Calculated properties

[r2SCAN] orthoferrite FeYO3: density = 5.71 g/cm³, energy above competing phases = 0 meV/atom, cohesive energy = 6.27 eV/atom [lab value: density = 5.667 g/cm³ (perovskite, from unit-cell volume)]
[r2SCAN+rVV10] KBi(C2O4)2·5H2O in Fdd2, orthorhombic: electron mass (along c) = 4.6 m_e, electron mass (along b) = 6.8 m_e, electron mass (along a) = 23 m_e
[r2SCAN] NbCs3F6 in P-1, triclinic: magnetisation = 0.10 T
[r2SCAN] Ca2MgAl3 in R-3m: field gradient Vzz (Ca) = 0.82 ×10²¹ V/m², field gradient's asymmetry (Ca) = 0.00, quadrupole coupling size (Ca) = 0.804 MHz, highest NQR line (Ca) = 0.172 MHz, field gradient Vzz (Mg) = -0.18 ×10²¹ V/m², field gradient's asymmetry (Mg) = 0.00
[HSE06] C14H10Br2Cu2N4 in C2/c, monoclinic, O at the N position, site 8f at 0.07 0.27 0.09 (remark: further charges may be stable): transition level above valence band (0/-1) = 1.66 eV, transition level below conduction band (0/-1) = 0.05 eV
[r2SCAN+U shifted to the HSE06 gap] CoCaO3 in P-1, triclinic: refractive index at long wavelengths = 2.38, electronic permittivity = 5.68, refractive index at 589 nm = 2.58, birefringence at long wavelengths = 0.324, birefringence at 589 nm = 0.393, Abbe number = 8.2
[r2SCAN] MgZrRh2 in Fm-3m: interband ε2 (3 eV) = 11, interband ε2 (5 eV) = 12
[r2SCAN] CoMn3 in P4/mmm, tetragonal: permittivity at 633 nm (ε1) = 11, permittivity at 633 nm (ε2) = 25
[r2SCAN+U] β-Mn2V2O7 in C2/m: other spins edge below the valence band top = 1.80 eV, other spins edge above the conduction band bottom = 0.34 eV
[r2SCAN] Ga12RhSc3 in P4/mmm, tetragonal: reflectance (450 nm) = 64 %, reflectance (550 nm) = 67 %, reflectance (633 nm) = 65 %, reflectance (650 nm) = 65 %
[r2SCAN] BaZnC2O6 in R-3, rhombohedral: bulk over shear modulus = 3.03, longitudinal sound speed = 5.20 km/s, transverse sound speed = 2.49 km/s, mean sound speed = 2.80 km/s, Debye temperature = 360 K, minimum lattice thermal conductivity = 1.1 W/(m K)
[r2SCAN] SrLa2Zn6 in P6/mmm: unscreened plasma energy of free electrons = 3.54 eV, least unscreened plasma energy over polarisations = 3.12 eV, lowest plasmon = 11.14 eV, plasmonic quality −ε1/ε2 at 633 nm = 0.78, sunlight absorbed by an opaque piece = 34 %, daylight through a 10 nm film = 36 %